PBEsol gives Bi$_3$La$_4$Sb (#221) an isotropically averaged linear thermal expansion coefficient (TEC) at 300 K of 10.73 10⁻⁶/K, a Grüneisen constant γ at 300 K of 1.493, a heat capacity at constant pressure (300 K) of 198.64 J/(mol K) and a standard entropy at 298.15 K of 369.84 J/(mol K).

PBEsol gives MoCr (#221) an isotropically averaged linear thermal expansion coefficient (TEC) at 300 K of 5.741 10⁻⁶/K, a Grüneisen constant γ at 300 K of 1.662, a heat capacity at constant pressure (300 K) of 46.60 J/(mol K) and a standard entropy at 298.15 K of 51.76 J/(mol K).

PBEsol predicts that ordered ZnTe$_{0.25}$Se$_{0.75}$ (#215) has an isotropically averaged linear thermal expansion coefficient (TEC) at 300 K of 7.635 10⁻⁶/K, a Grüneisen constant γ at 300 K of 0.838, a heat capacity at constant pressure (300 K) of 47.82 J/(mol K), a standard entropy at 298.15 K of 75.10 J/(mol K) and a birefringence (n$_e$ − n$_o$) of 0.000.

PBEsol gives half-Heusler RuTaSb an isotropically averaged linear thermal expansion coefficient (TEC) at 300 K of 5.652 10⁻⁶/K, a Grüneisen constant γ at 300 K of 1.621, a heat capacity at constant pressure (300 K) of 70.98 J/(mol K) and a standard entropy at 298.15 K of 96.48 J/(mol K).

PET-OMAD-S (machine-learned potential) gives ordered Zr$_{0.5}$Ti$_{0.5}$N (#123) an isotropically averaged linear thermal expansion coefficient (TEC) at 300 K of 8.168 10⁻⁶/K, a Grüneisen constant γ at 300 K of 2.099, a heat capacity at constant pressure (300 K) of 39.00 J/(mol K) and a standard entropy at 298.15 K of 35.64 J/(mol K).

PET-OMAD-S (machine-learned potential) predicts that ordered Mg$_{0.5}$Zn$_{0.5}$O (#123) has an isotropically averaged linear thermal expansion coefficient (TEC) at 300 K of 14.10 10⁻⁶/K, a Grüneisen constant γ at 300 K of 2.089, a heat capacity at constant pressure (300 K) of 41.46 J/(mol K) and a standard entropy at 298.15 K of 37.46 J/(mol K).

PET-OMAD-S (machine-learned potential) predicts that rhombohedral bismuth (Bi) has an isotropically averaged linear thermal expansion coefficient (TEC) at 300 K of 10.80 10⁻⁶/K, a Grüneisen constant γ at 300 K of 0.911, a heat capacity at constant pressure (300 K) of 24.89 J/(mol K) and a standard entropy at 298.15 K of 54.98 J/(mol K). Experiment gives it a linear thermal expansion coefficient of 14 10⁻⁶/K (approximate), a Grüneisen parameter of 1.12 (from cV/beta extrapolated to 0 K), a heat capacity of 25.9 J/(mol K) (293 K, listed as c_v) and a standard entropy of 57 J/(mol K) (298 K).

PET-OMAD-S (machine-learned potential) gives Rh (Fm-3m) (at 5 GPa) an isotropically averaged linear thermal expansion coefficient (TEC) at 300 K of 7.907 10⁻⁶/K, a Grüneisen constant γ at 300 K of 2.529, a heat capacity at constant pressure (300 K) of 23.66 J/(mol K) and a standard entropy at 298.15 K of 28.76 J/(mol K). In the lab, Rh (Fm-3m) at ambient pressure shows a linear thermal expansion coefficient of 8.28 10⁻⁶/K (cold worked), a Grüneisen parameter of 2.32 (298 K, thermal expansion), a heat capacity of 24.9 J/(mol K) (300 K) and a standard entropy of 31.5 J/(mol K) (298 K).

PET-OMAD-S (machine-learned potential) predicts that Cd$_2$CaP$_2$ (#12) has an isotropically averaged linear thermal expansion coefficient (TEC) at 300 K of 13.50 10⁻⁶/K, a Grüneisen constant γ at 300 K of 1.355, a heat capacity at constant pressure (300 K) of 119.00 J/(mol K) and a standard entropy at 298.15 K of 176.10 J/(mol K).

PET-OMAD-S (machine-learned potential) gives hexagonal lanthanum oxysulfide (La2O2S) an isotropically averaged linear thermal expansion coefficient (TEC) at 300 K of 7.412 10⁻⁶/K, a Grüneisen constant γ at 300 K of 1.042, a heat capacity at constant pressure (300 K) of 114.00 J/(mol K) and a standard entropy at 298.15 K of 147.85 J/(mol K). As measured, it has a linear thermal expansion coefficient of 3 10⁻⁶/K (hexagonal, single crystal, in the basal plane).

PBEsol predicts that B2 cesium bromide (CsBr) (pressure: 2 GPa) has an isotropically averaged linear thermal expansion coefficient (TEC) at 300 K of 28.48 10⁻⁶/K, a Grüneisen constant γ at 300 K of 1.878, a heat capacity at constant pressure (300 K) of 51.70 J/(mol K) and a standard entropy at 298.15 K of 104.44 J/(mol K). In experiments on CsBr (CsCl structure, Pm-3m) at ambient pressure, the linear thermal expansion coefficient is 46.1 10⁻⁶/K (300 K, X-ray), the Grüneisen parameter is 1.956 (300 K) and the heat capacity is 51.8 J/(mol K) (300 K). In experiments on CsBr (Pm-3m) at ambient pressure, the standard entropy is 113.05 J/(mol K) (298 K).

PBEsol predicts that Cs2RbCl3 (P-3m1) has an isotropically averaged linear thermal expansion coefficient (TEC) at 300 K of 51.29 10⁻⁶/K, a Grüneisen constant γ at 300 K of 2.333, a heat capacity at constant pressure (300 K) of 163.26 J/(mol K) and a standard entropy at 298.15 K of 301.32 J/(mol K).

PBEsol gives Nb (Im-3m) (at 4 GPa) an isotropically averaged linear thermal expansion coefficient (TEC) at 300 K of 6.693 10⁻⁶/K, a Grüneisen constant γ at 300 K of 1.643, a heat capacity at constant pressure (300 K) of 24.95 J/(mol K) and a standard entropy at 298.15 K of 34.69 J/(mol K). Experimentally, Nb (Im-3m) at ambient pressure has a linear thermal expansion coefficient of 7.2 10⁻⁶/K and a heat capacity of 25.3 J/(mol K) (annealed). Experimentally, Nb (bcc, Im-3m) at ambient pressure has a Grüneisen parameter of 1.59 and a standard entropy of 36.5 J/(mol K) (298 K, uncertain).

PBEsol gives rock-salt silver chloride (AgCl) (#225) an isotropically averaged linear thermal expansion coefficient (TEC) at 300 K of 27.16 10⁻⁶/K, a Grüneisen constant γ at 300 K of 2.320, a heat capacity at constant pressure (300 K) of 51.46 J/(mol K) and a standard entropy at 298.15 K of 95.14 J/(mol K). Experiment gives AgCl (Fm-3m) a linear thermal expansion coefficient of 30.01 10⁻⁶/K (298 K), a Grüneisen parameter of 2.12 (derived from expansion, compressibility and heat capacity), a heat capacity of 50.79 J/(mol K) (298 K) and a standard entropy of 96.23 J/(mol K) (chlorargyrite, 298.15 K).

PBEsol predicts that RhCuO$_2$ (#12) has an isotropically averaged linear thermal expansion coefficient (TEC) at 300 K of 4.035 10⁻⁶/K, a Grüneisen constant γ at 300 K of 0.785, a heat capacity at constant pressure (300 K) of 74.76 J/(mol K) and a standard entropy at 298.15 K of 79.76 J/(mol K).

PET-OMAD-S (machine-learned potential) gives BaGaSiH (Cm) an isotropically averaged linear thermal expansion coefficient (TEC) at 300 K of 16.63 10⁻⁶/K, a Grüneisen constant γ at 300 K of 1.482, a heat capacity at constant pressure (300 K) of 77.68 J/(mol K) and a standard entropy at 298.15 K of 110.80 J/(mol K).

PET-OMAD-S (machine-learned potential) gives ordered Cs$_{0.5}$Rb$_{0.5}$Cl (#123) an isotropically averaged linear thermal expansion coefficient (TEC) at 300 K of 41.27 10⁻⁶/K, a Grüneisen constant γ at 300 K of 1.700, a heat capacity at constant pressure (300 K) of 52.26 J/(mol K) and a standard entropy at 298.15 K of 102.10 J/(mol K).

PBEsol gives ordered Sn$_{0.5}$Ge$_{0.5}$ (#216) an isotropically averaged linear thermal expansion coefficient (TEC) at 300 K of 5.979 10⁻⁶/K, a Grüneisen constant γ at 300 K of 0.689, a heat capacity at constant pressure (300 K) of 23.83 J/(mol K) and a standard entropy at 298.15 K of 38.38 J/(mol K).

PET-OMAD-S (machine-learned potential) predicts that B1 lanthanum monotelluride (LaTe) has an isotropically averaged linear thermal expansion coefficient (TEC) at 300 K of 7.238 10⁻⁶/K, a Grüneisen constant γ at 300 K of 1.363, a heat capacity at constant pressure (300 K) of 49.40 J/(mol K) and a standard entropy at 298.15 K of 97.18 J/(mol K). In experiments on it, the linear thermal expansion coefficient is 18 10⁻⁶/K (293 to 573 K, X-ray).

PBEsol predicts that ordered InSb$_{0.5}$As$_{0.5}$ (#115) has an isotropically averaged linear thermal expansion coefficient (TEC) at 300 K of 5.307 10⁻⁶/K, a Grüneisen constant γ at 300 K of 0.605, a heat capacity at constant pressure (300 K) of 48.16 J/(mol K) and a standard entropy at 298.15 K of 84.02 J/(mol K).

LDA gives cubic strontium chloride (SrCl2) an isotropically averaged linear thermal expansion coefficient (TEC) at 300 K of 19.55 10⁻⁶/K, a Grüneisen constant γ at 300 K of 1.716, a heat capacity at constant pressure (300 K) of 73.77 J/(mol K) and a standard entropy at 298.15 K of 108.96 J/(mol K). As measured, it has a linear thermal expansion coefficient of 20.8 10⁻⁶/K (273 K, constant term of fitted polynomial, slightly extrapolated to 0 °C, X-ray diffraction), a heat capacity of 18.07 cal/(mol K) (α, 298 K) and a standard entropy of 117 J/(mol K) (298 K).

PET-OMAD-S (machine-learned potential) predicts that ZrTi3C4 (Pm-3m) has an isotropically averaged linear thermal expansion coefficient (TEC) at 300 K of 5.124 10⁻⁶/K, a Grüneisen constant γ at 300 K of 1.245, a heat capacity at constant pressure (300 K) of 146.64 J/(mol K) and a standard entropy at 298.15 K of 118.40 J/(mol K).

PBEsol gives B1 calcium sulfide (CaS) an isotropically averaged linear thermal expansion coefficient (TEC) at 300 K of 13.41 10⁻⁶/K, a Grüneisen constant γ at 300 K of 1.457, a heat capacity at constant pressure (300 K) of 46.78 J/(mol K) and a standard entropy at 298.15 K of 55.70 J/(mol K). As measured, it has a linear thermal expansion coefficient of 14.8 10⁻⁶/K (cubic, 273 to 1123 K), a heat capacity of 47 J/(mol K) (298 K) and a standard entropy of 13.5 cal/(mol K) (crystalline solid, 298.15 K, low-temperature calorimetry).

PET-OMAD-S (machine-learned potential) gives Li$_2$K$_2$TeS (#74) an isotropically averaged linear thermal expansion coefficient (TEC) at 300 K of 33.72 10⁻⁶/K, a Grüneisen constant γ at 300 K of 1.376, a heat capacity at constant pressure (300 K) of 144.48 J/(mol K) and a standard entropy at 298.15 K of 210.00 J/(mol K).

PET-OMAD-S (machine-learned potential) predicts that β-tin telluride (SnTe) has an isotropically averaged linear thermal expansion coefficient (TEC) at 300 K of 16.94 10⁻⁶/K, a Grüneisen constant γ at 300 K of 1.674, a heat capacity at constant pressure (300 K) of 50.46 J/(mol K) and a standard entropy at 298.15 K of 100.48 J/(mol K). Experimentally, it has a linear thermal expansion coefficient of 21 10⁻⁶/K (cubic, 270 K), a heat capacity of 51.5 J/(mol K) (298.15 K) and a standard entropy of 101 J/(mol K) (298 K).

PBEsol predicts that ordered Hf$_{0.75}$Ti$_{0.25}$B$_2$ (#191) has an isotropically averaged linear thermal expansion coefficient (TEC) at 300 K of 4.760 10⁻⁶/K, a Grüneisen constant γ at 300 K of 1.357, a heat capacity at constant pressure (300 K) of 47.43 J/(mol K) and a standard entropy at 298.15 K of 38.37 J/(mol K).

PBEsol gives CsCl-type CaTl (Pm-3m) an isotropically averaged linear thermal expansion coefficient (TEC) at 300 K of 21.02 10⁻⁶/K, a Grüneisen constant γ at 300 K of 1.570, a heat capacity at constant pressure (300 K) of 50.90 J/(mol K) and a standard entropy at 298.15 K of 96.26 J/(mol K).

LDA predicts that Na (Im-3m) (remark: doubtful) has an isotropically averaged linear thermal expansion coefficient (TEC) at 300 K of 48.97 10⁻⁶/K, a Grüneisen constant γ at 300 K of 1.086, a heat capacity at constant pressure (300 K) of 26.00 J/(mol K) and a standard entropy at 298.15 K of 47.83 J/(mol K). As measured, it has a linear thermal expansion coefficient of 72 10⁻⁶/K (bcc, 273 to 373 K), a Grüneisen parameter of 1.25 (bcc), a heat capacity of 28.4 J/(mol K) (293 K) and a standard entropy of 51.21 J/(mol K) (298 K).

PET-OMAD-S (machine-learned potential) gives rutile-type silica (SiO2) an isotropically averaged linear thermal expansion coefficient (TEC) at 300 K of 4.575 10⁻⁶/K, a Grüneisen constant γ at 300 K of 1.263, a heat capacity at constant pressure (300 K) of 42.84 J/(mol K) and a standard entropy at 298.15 K of 25.308 J/(mol K). Experimentally, SiO2 (P42/mnm) has a linear thermal expansion coefficient of 8 10⁻⁶/K (stishovite, along a, 291 to 773 K), a Grüneisen parameter of 1.13 (stishovite, 298 K, ultrasonic pulse), a heat capacity of 42.93 J/(mol K) (stishovite, 298 K) and a standard entropy of 6.13 cal/(mol K) (stishovite, 298 K).

PET-OMAD-S (machine-learned potential) predicts that aluminum antimonide (AlSb) has an isotropically averaged linear thermal expansion coefficient (TEC) at 300 K of 2.377 10⁻⁶/K, a Grüneisen constant γ at 300 K of 0.274, a heat capacity at constant pressure (300 K) of 45.50 J/(mol K) and a standard entropy at 298.15 K of 65.32 J/(mol K). Experimentally, AlSb (F-43m) has a linear thermal expansion coefficient of 4.2 10⁻⁶/K (sphalerite, 300 K), a Grüneisen parameter of 0.6 (high-temperature value, thermal expansion), a heat capacity of 11.07 cal/(mol K) (298 K) and a standard entropy of 15.36 cal/(mol K) (298 K).

PBE predicts that rock-salt hafnium carbide (HfC) (#225) has an isotropically averaged linear thermal expansion coefficient (TEC) at 300 K of 5.706 10⁻⁶/K, a Grüneisen constant γ at 300 K of 1.633, a heat capacity at constant pressure (300 K) of 38.48 J/(mol K) and a standard entropy at 298.15 K of 40.42 J/(mol K). In experiments on it, the linear thermal expansion coefficient is 6.59 10⁻⁶/K (298 to 885 K), the heat capacity is 37.28 J/(mol K) (295.35 K, zone-refined) and the standard entropy is 41.173 J/(mol K) (298 K).

PET-OMAD-S (machine-learned potential) predicts that CuAu-ordered InGaP2 (P-4m2) has an isotropically averaged linear thermal expansion coefficient (TEC) at 300 K of 4.695 10⁻⁶/K, a Grüneisen constant γ at 300 K of 0.609, a heat capacity at constant pressure (300 K) of 89.68 J/(mol K) and a standard entropy at 298.15 K of 120.60 J/(mol K).